Computed values

Q: What does BSE on r²SCAN give for Rb3LiBr4 [C2/m]?
A: The X-ray linear dichroism (XLD) at the lithium K edge is 10.50 Mb and the BSE depth of the lowest-energy Li K-edge XAS peak below the CBM is 0.7 eV.